Formula & Space group & Theory & Result \\
\hline
Tl5Nb2S4Br9 & Immm & r2SCAN meta-GGA & magnetic moment per atom 0.00 μB per atom \\
orthorhombic YMnO3 & Pnma & HSE06 hybrid DFT & HSE06 band gap reduction on ferromagnetic spin alignment 0.80 eV; HSE06 band gap in the ferromagnetic state 1.86 eV \\